First-principles data

| formula | space group | method | result |
|---|---|---|---|
| alpha-Si3N4 | - | r2SCAN | m_e* (DOS) 1.3 mₑ; CB effective density of states at 300 K 3.8e+19 cm⁻³; CB1–CB2 separation 0.00 eV; hole eff. mass 1.5 mₑ; hole density-of-states effective mass 6.2 mₑ; valence-band effective DOS at 300 K 3.9e+20 cm⁻³ |
| CrTiV2O10 | P-4m2 | r2SCAN+rVV10 | m_e* (DOS) 2.2 mₑ; CB effective density of states at 300 K 8.1e+19 cm⁻³; CB1–CB2 separation 0.11 eV; hole eff. mass 2.3 mₑ; hole density-of-states effective mass 2.6 mₑ; valence-band effective DOS at 300 K 1.1e+20 cm⁻³ |
| Ba3MgPu2O9 | P-3m1 | r2SCAN | m_e* (DOS) 25 mₑ; CB effective density of states at 300 K 3e+21 cm⁻³; CB1–CB2 separation within the CBM spin channel 0.00 eV; hole eff. mass 11 mₑ; hole density-of-states effective mass 11 mₑ; valence-band effective DOS at 300 K 9.5e+20 cm⁻³ |
| C14H6S4 | C2/c | r2SCAN+rVV10 | m_e* (DOS) 4.8 mₑ; CB effective density of states at 300 K 2.7e+20 cm⁻³; CB1–CB2 separation 0.01 eV; hole eff. mass 2.4 mₑ; hole density-of-states effective mass 5.6 mₑ; valence-band effective DOS at 300 K 3.3e+20 cm⁻³ |
| Y5Nb2O12 | C2/m | r2SCAN | m_e* (DOS) 9.6 mₑ; CB effective density of states at 300 K 7.5e+20 cm⁻³; CB1–CB2 separation within the CBM spin channel 0.49 eV; hole eff. mass 4.3 mₑ; hole density-of-states effective mass 10 mₑ; valence-band effective DOS at 300 K 8.2e+20 cm⁻³ |
| CuScHfS4 | Imma | r2SCAN | m_e* (DOS) 0.19 mₑ; CB effective density of states at 300 K 2.2e+18 cm⁻³; CB1–CB2 separation 0.43 eV; hole eff. mass 0.64 mₑ; hole density-of-states effective mass 0.84 mₑ; valence-band effective DOS at 300 K 1.9e+19 cm⁻³ |
| Mg4Zn3Sb2O12 | C2/c | r2SCAN | m_e* (DOS) 0.32 mₑ; CB effective density of states at 300 K 4.5e+18 cm⁻³; CB1–CB2 separation 1.31 eV; hole eff. mass 4.3 mₑ; hole density-of-states effective mass 13 mₑ; valence-band effective DOS at 300 K 1.1e+21 cm⁻³ |
| CdBeTe2 | Cm | r2SCAN+rVV10 | m_e* (DOS) 0.43 mₑ; CB effective density of states at 300 K 7e+18 cm⁻³; CB1–CB2 separation 0.03 eV; hole eff. mass 0.38 mₑ; hole density-of-states effective mass 0.70 mₑ; valence-band effective DOS at 300 K 1.5e+19 cm⁻³ |
| Zn2In2O5 | R3m | r2SCAN | m_e* (DOS) 0.20 mₑ; CB effective density of states at 300 K 2.2e+18 cm⁻³; CB1–CB2 separation 2.00 eV; hole eff. mass 3.3 mₑ; hole density-of-states effective mass 5.4 mₑ; valence-band effective DOS at 300 K 3.2e+20 cm⁻³ |
| TiIBr2 | Amm2 | r2SCAN+U+rVV10 | m_e* (DOS) 13 mₑ; CB effective density of states at 300 K 1.1e+21 cm⁻³; CB1–CB2 separation within the CBM spin channel 0.00 eV; hole eff. mass 3.3 mₑ; hole density-of-states effective mass 7.8 mₑ; valence-band effective DOS at 300 K 5.5e+20 cm⁻³ |
| CuZn2AlS4 | I-42m | r2SCAN | m_e* (DOS) 0.22 mₑ; CB effective density of states at 300 K 2.6e+18 cm⁻³; CB1–CB2 separation 0.49 eV; hole eff. mass 1.5 mₑ; hole density-of-states effective mass 1.5 mₑ; valence-band effective DOS at 300 K 4.7e+19 cm⁻³ |
| Na2ZrBr6 | P-31m | r2SCAN+rVV10 | m_e* (DOS) 11 mₑ; CB effective density of states at 300 K 9.2e+20 cm⁻³; CB1–CB2 separation 0.00 eV; hole eff. mass 1.2 mₑ; hole density-of-states effective mass 2.2 mₑ; valence-band effective DOS at 300 K 8.1e+19 cm⁻³ |
| SrLa2ZrO6 | R3 | r2SCAN | m_e* (DOS) 0.85 mₑ; CB effective density of states at 300 K 2e+19 cm⁻³; CB1–CB2 separation 0.45 eV; hole eff. mass 3.1 mₑ; hole density-of-states effective mass 9.2 mₑ; valence-band effective DOS at 300 K 7e+20 cm⁻³ |
| C22H36N6NiO2S4 | P-1 | r2SCAN+rVV10 | m_e* (DOS) 8.6 mₑ; CB effective density of states at 300 K 6.3e+20 cm⁻³; CB1–CB2 separation 0.16 eV; hole eff. mass 5.1 mₑ; hole density-of-states effective mass 6.7 mₑ; valence-band effective DOS at 300 K 4.4e+20 cm⁻³ |
| AgAlSnS4 | I-4 | r2SCAN | m_e* (DOS) 0.30 mₑ; CB effective density of states at 300 K 4.1e+18 cm⁻³; CB1–CB2 separation 1.51 eV; hole eff. mass 2.5 mₑ; hole density-of-states effective mass 6.7 mₑ; valence-band effective DOS at 300 K 4.3e+20 cm⁻³ |
| TlPb4Sb3O13 | R3m | r2SCAN | m_e* (DOS) 0.33 mₑ; CB effective density of states at 300 K 4.7e+18 cm⁻³; CB1–CB2 separation 1.01 eV; hole eff. mass 8.4 mₑ; hole density-of-states effective mass 17 mₑ; valence-band effective DOS at 300 K 1.7e+21 cm⁻³ |
| C9H15N5O3 | P-1 | r2SCAN+rVV10 | m_e* (DOS) 5.0 mₑ; CB effective density of states at 300 K 2.8e+20 cm⁻³; CB1–CB2 separation 0.12 eV; hole eff. mass 8.1 mₑ; hole density-of-states effective mass 12 mₑ; valence-band effective DOS at 300 K 9.9e+20 cm⁻³ |
| LaYS3 | Pnma | r2SCAN+rVV10 | m_e* (DOS) 3.0 mₑ; CB effective density of states at 300 K 1.3e+20 cm⁻³; CB1–CB2 separation 0.00 eV; hole eff. mass 0.68 mₑ; hole density-of-states effective mass 0.88 mₑ; valence-band effective DOS at 300 K 2.1e+19 cm⁻³ |
| Na4FeCl6F | F-43m | r2SCAN+U+rVV10 | m_e* (DOS) 19 mₑ; CB effective density of states at 300 K 2.1e+21 cm⁻³; CB1–CB2 separation within the CBM spin channel 0.00 eV; hole eff. mass 9.4 mₑ; hole density-of-states effective mass 8.1 mₑ; valence-band effective DOS at 300 K 5.7e+20 cm⁻³ |
| Rb4SrU3S12 | Im-3m | r2SCAN+rVV10 | m_e* (DOS) 7.9 mₑ; CB effective density of states at 300 K 5.5e+20 cm⁻³; CB1–CB2 separation 0.00 eV; hole eff. mass 0.65 mₑ; hole density-of-states effective mass 3.3 mₑ; valence-band effective DOS at 300 K 1.5e+20 cm⁻³ |
| C2H6Te2 | C2/c | r2SCAN+rVV10 | m_e* (DOS) 2.2 mₑ; CB effective density of states at 300 K 8.4e+19 cm⁻³; CB1–CB2 separation 1.30 eV; hole eff. mass 0.92 mₑ; hole density-of-states effective mass 1.9 mₑ; valence-band effective DOS at 300 K 6.5e+19 cm⁻³ |
| Rb2BiF7 | C2/c | r2SCAN | m_e* (DOS) 1.3 mₑ; CB effective density of states at 300 K 3.7e+19 cm⁻³; CB1–CB2 separation 0.49 eV; hole eff. mass 24 mₑ; hole density-of-states effective mass 24 mₑ; valence-band effective DOS at 300 K 2.9e+21 cm⁻³ |
| Ba3SbAs | P21/c | r2SCAN+rVV10 | m_e* (DOS) 1.9 mₑ; CB effective density of states at 300 K 6.7e+19 cm⁻³; CB1–CB2 separation 0.00 eV; hole eff. mass 1.9 mₑ; hole density-of-states effective mass 5.3 mₑ; valence-band effective DOS at 300 K 3.1e+20 cm⁻³ |
| PbIn2PuO8 | Cmmm | r2SCAN | m_e* (DOS) 0.98 mₑ; CB effective density of states at 300 K 2.4e+19 cm⁻³; CB1–CB2 separation within the CBM spin channel 0.32 eV; hole eff. mass 8.9 mₑ; hole density-of-states effective mass 10 mₑ; valence-band effective DOS at 300 K 8.4e+20 cm⁻³ |